Computed values

compound	symmetry	system	method	remark	result	measured
Rb2CaZnAs2	Ibam	-	r2SCAN+SOC	-	valence-band spin-splitting energy 0.00 meV; α (VB spin splitting) 0.00 eV Å; spin-splitting energy ΔE (CB) 0.00 meV; CB spin-splitting coefficient α 0.00 eV Å	-
KZn4P3	R-3m	Se substituting for P (6-fold site), 1 in 12	DFT-PBEsol	-	substitution energy E_sub -0.12 eV	-
ordered Hg0.5Cd0.5Te0.5Se0.5	R3m	(02-21) face	r2SCAN+rVV10	-	specific surface energy 0.41 J/m^2	-
Pm-3m SmRh(110) contact to F-43m InAs(110)	-	-	r2SCAN+rVV10 with HSE06 band edges	this method failed a lab check: a barrier's change between two metals on one substrate; 4f levels left out	barrier height ΦBn -0.594 eV; barrier height ΦBp 0.885 eV	-
IrNb6W	Amm2	neutral point defect V_Nb (site 2 of 4), supercell size: 32 atoms, reference: pure elements	PET-MAD-S 1.6 (machine-learned potential)	-	defect formation enthalpy ΔHf 1.93 eV	-
Mg5MnSb4	P3m1	-	r2SCAN+rVV10 and PBEsol+U	-	strongest IR peak position 128 cm-1; band strength A of the most intense IR absorption 1378 km/mol; total intensity of the IR-active modes 4486 km/mol; highest infrared-active longitudinal optical mode frequency 261 cm-1	-
F9Ga2In	P321	-	DFT-r2SCAN	-	theoretical direct gap Eg^dir 5.51 eV	-
C18H16Cl2N4O2S2	P-1	-	DFT-HSE06	-	theoretical band gap 3.39 eV	-
Cl2F8Na	C2/c	-	DFT-r2SCAN	-	per-atom electron population of the occupied Cl(3p) states 3.2; DOS-weighted average of E − E_VBM over occupied Cl 3p states -5.61 eV; per-atom electron population of the occupied F(2p) states 5.3; DOS-weighted average of E − E_VBM over occupied F 2p states -2.70 eV	-
AsLa4P2Se	P2/m	-	r2SCAN+rVV10	-	stiffness matrix element C11 134 GPa; stiffness matrix element C12 40.6 GPa; stiffness matrix element C13 55.3 GPa; stiffness matrix element C22 135 GPa; stiffness matrix element C23 55.6 GPa; stiffness matrix element C33 120 GPa	-
GeSnSrZn2	I4mm	-	DFT-r2SCAN	-	optical reflectivity R at 450 nm 61 %; optical reflectivity R at 550 nm 52 %; optical reflectivity R at 633 nm 52 %; optical reflectivity R at 650 nm 53 %	-
Cl2HSc	P6_3/mmc	-	r2SCAN+rVV10	-	electron density-of-states effective mass 9.7 m0; effective density of states for electrons at T = 300 K 7.5e+20 cm^-3; splitting between the lowest and second-lowest conduction bands 0.00 eV; effective mass of a hole (m*h) 1.3 m0; effective hole mass for density of states calculations 1.5 m0; NV (300 K) 4.7e+19 cm^-3	-
F6KRb4	R-3c	-	DFT-r2SCAN	-	resistivity–mean free path product along the worst axis 132 ×10⁻¹⁶ Ω m²; degree of spin polarization of the current -100 %	-
CoFeO5Y	P2_1/c	-	r2SCAN+U	-	per-atom electron population of the occupied Y(4d) states 1.1; DOS-weighted average of E − E_VBM over occupied Y 4d states -3.54 eV; per-atom electron population of the occupied Co(3d) states 6.9; DOS-weighted average of E − E_VBM over occupied Co 3d states -4.06 eV; per-atom electron population of the occupied Fe(3d) states 5.7; DOS-weighted average of E − E_VBM over occupied Fe 3d states -5.88 eV	-
Pm-3m MgPd(100) contact to I4_1/a BaMoO4(001)	-	-	r2SCAN+rVV10 with HSE06 band edges	this method failed a lab check: a barrier's change between two metals on one substrate	barrier height ΦBn 0.45 eV; barrier height ΦBp 5.08 eV	-
Cs3I8Mn2Tl	P-3m1	-	r2SCAN+U+rVV10	-	per-atom electron population of the occupied Cs(5p) states 6.0; DOS-weighted average of E − E_VBM over occupied Cs 5p states -7.76 eV; per-atom electron population of the occupied Tl(6s) states 1.9; DOS-weighted average of E − E_VBM over occupied Tl 6s states -3.84 eV; per-atom electron population of the occupied Tl(6p) states 1.1; per-atom electron population of the occupied Mn(3d) states 5.3	-
double perovskite O6SbSr2Y	-	point defect V_Sb, at the chemical potential limit most favorable to the defect	r2SCAN with HSE06 band edges	further charges may be stable	ΔEf(q = -3) with the Fermi energy at the VBM 14.96 eV; ΔEf(q = -4) with the Fermi energy at the VBM 17.34 eV; ΔEf(q = -5) with the Fermi energy at the VBM 20.10 eV	-
GeSSe3Zr	Cmc2_1	electrons in the conduction band	r2SCAN+SOC	The undoped crystal's own electrons and holes change the coefficient by 10 μV/K or more up to 10¹⁸ per cm³ at 900 K, and the second set's often at heavier doping and lower temperature too. Those values hang on the gap, and on giving electrons and holes the same relaxation time. r2SCAN usually makes a gap too narrow. HSE06 gives these bands a gap of 1.24 eV	Seebeck coefficient (1e+18 cm⁻³ doping, 300 K) -534 μV/K; Seebeck coefficient (1e+19 cm⁻³ doping, 300 K) -340 μV/K; Seebeck coefficient (1e+20 cm⁻³ doping, 300 K) -169 μV/K; Seebeck coefficient (1e+21 cm⁻³ doping, 300 K) -47 μV/K	-
CdMnTeO6	P-31c	-	DFT-HSE06	-	magnitude of the largest Mn magnetic moment within atomic spheres 2.63 Bohr magnetons	-
AlCa2CoO5	P1	-	r2SCAN+U	-	theoretical direct gap Eg^dir 0.78 eV	-
Li2HfCl6	R-3	-3% uniaxial strain along [11-20]	optB88-vdW	-	cell volume per atom 21.7 Å3/atom	-
Ag2GeMgS4	I-4	point defect V_Ag, 2c position, (x, y, z) = (0, 0.5, 0.25), growth chemical potentials minimizing the defect's E_form	r2SCAN with HSE06 band edges	further charges may be stable	energy of defect formation with the Fermi level at the gap centre 0.38 eV	-
AuSi	Pnma	(2 0 1) face	DFT-r2SCAN	-	specific surface energy 0.71 J/m^2	-
211 MAX phase AlCNb2	-	-	DFT-r2SCAN	-	ΔEf -0.60 eV/atom	-
ordered Mg0.5Zn0.5O	I4_1/amd	biaxially strained by -2.25% in the (001) plane	DFT-PBEsol	-	theoretical band gap 1.78 eV	Mg0.5Zn0.5O (alloy): band gap 4.5 eV (film, metastable solid solution)
CuS2Y	Pnma	point defect Y_Cu, at the chemical potential limit most favorable to the defect	r2SCAN with HSE06 band edges	-	ΔEf(q = +2) with the Fermi energy at the VBM 0.37 eV; ΔEf(q = 0) with the Fermi energy at the VBM 4.73 eV; ΔEf(q = -1) with the Fermi energy at the VBM 7.26 eV; ΔEf(q = -2) with the Fermi energy at the VBM 10.21 eV	-
LaOS	Cmce	temp. 600 K	DFT-r2SCAN	-	lattice thermal conductivity κL in the a direction 1.8 W/mK; lattice thermal conductivity κl in the b direction 3.5 W/mK; lattice thermal conductivity along the c axis 3.5 W/mK	-
Se5Sn7Te2	R-3m	shear strain of +4.5% between the [11-20] and [0001] directions	DFT-r2SCAN	-	wavenumber of the lowest-lying optical phonon at the Brillouin zone centre (negative if imaginary) -63.84 cm-1	-
KLiCdSe2	P3m1	-	r2SCAN+rVV10	-	electron mass m* in the basal (ab) plane 0.17 m0; electron effective mass along c 0.28 m0	-
CoCu11	C2/m	biaxially strained by +3% in the (010) plane	DFT-r2SCAN	-	cell parameter a 8.648 angstrom; b 7.449 angstrom; c-axis length 4.509 angstrom; theoretical density 8.809 g/cc; mean distance to the closest neighbouring atom 2.482 angstrom; shortest Co–neighbor distance in the first coordination shell 2.484 angstrom	-
PdSe2 on MoTeS	-	-	r2SCAN+rVV10	-	interface binding energy 16.29 meV/Å²; interface spacing 3.212 angstrom; interfacial dipole step ΔV -0.101 eV	-
Ca3InP3	Pnma	point defect In_P, 4c site (0.05, 0.25, 0.37)	r2SCAN with HSE06 band edges	-	number of unpaired electrons per defect of charge -1 1; number of unpaired electrons per defect of charge -2 0.00	-